DFT results

* purple plague (AuAl2) in Fm-3m, (110) surface, ending in AuAl2 over AuAl2: r2SCAN meta-GGA vertical relaxation of surface gold (negative towards the centre of the slab) -0.07 Å, vertical relaxation of surface aluminum (negative towards the centre of the slab) -0.05 Å
* Al3BN2P2 in P-4m2, +0.8% biaxial strain in the (001) plane: PET-OMat-S+D3(BJ) (machine-learned potential) wavenumber of the lowest-lying optical phonon at the Brillouin zone centre (negative if imaginary) 171.3 cm⁻¹
* orthorhombic silver tetrathiophosphate in Pmn21, no. 31: r2SCAN meta-GGA wavenumber of the lowest-lying optical phonon at the Brillouin zone centre (negative if imaginary) 23.71 cm⁻¹
* YAl3C3 in P63/mmc: r2SCAN + spin-orbit coupling (remark: The undoped crystal's own electrons and holes change the coefficient by 10 μV/K or more up to 10¹⁸ per cm³ at 300 K, up to 10¹⁹ at 600 K and up to 10²⁰ at 900 K, and the second set's often at heavier doping and lower temperature too. Those values, of which some even have their sign reversed, hang on the gap, and on giving electrons and holes the same relaxation time. r2SCAN usually makes a gap too narrow. HSE06 gives these bands a gap of 0.60 eV) undoped Seebeck coefficient at 300 K -66 μV K⁻¹, undoped Seebeck coefficient at 600 K -76 μV K⁻¹, undoped Seebeck coefficient at 900 K -91 μV K⁻¹
* tetragonal ordered Sr2LaAl0.5In0.5O in I4/mmm, no. 139: vdW-DF-C09 V/N 26.2 A^3/atom
* rhombohedral TlNdSe2 in R-3m, no. 166: r2SCAN + spin-orbit coupling undoped thermopower at 900 K with ∇T along a 29 μV K⁻¹, Seebeck coefficient along c at zero doping and T = 900 K 784 μV K⁻¹
* tetragonal Ti4MoPd in P4/mmm, no. 123: r2SCAN meta-GGA unscreened Drude plasma frequency ħω_p 4.14 eV, minimum unscreened ħω_p over polarizations 2.86 eV, energy of the lowest plasmon mode 11.57 eV, LSPR quality factor −ε′/ε″ (λ = 633 nm) 0.17, solar absorptance of an opaque sample 36 %, visible light transmittance of a 10 nm film 19 %
* L10 TiGa in P4/mmm: r2SCAN meta-GGA V/N 15.4 A^3/atom